compound & symmetry & method & result \\
\hline
EuSe & Fm$\bar{3}$m, cubic & PBEsol & cell volume 211.8 Å³; number of atoms in the cell 8 \\
NbS2Br2 & C2/m & PBE+D3(BJ) & unit cell volume 477.6 Å³; number of atoms in the cell 20 \\